La₂FeGaO₆ (space group P2₁/c) by r²SCAN+U → E above hull 11 meV per atom, density 6.88 g/cc
Rh₂Pt₇(0001) surface (space group P3̄1m) by r²SCAN+rVV10 → work function φ 5.56 eV
Tl₃La₃HfS₈ (space group R3̄m) by r²SCAN+rVV10 → E above hull 63 meV per atom, cohesive energy 5.13 eV/atom, density 5.55 g/cc, formation energy per atom including spin-orbit coupling -1.696 eV/atom
C₁₁H₁₂Cl₃N₂O₂PS (space group P1̄) by r²SCAN+rVV10 → n-type DOS effective mass 6.6 m₀, CB effective density of states at 300 K 4.2e+20 cm^-3, energy offset of the second conduction band from the first 0.00 eV, hole effective mass mh* 33 m₀, effective hole mass for density of states calculations 11 m₀, effective density of states in the valence band at 300 K 9.2e+20 cm^-3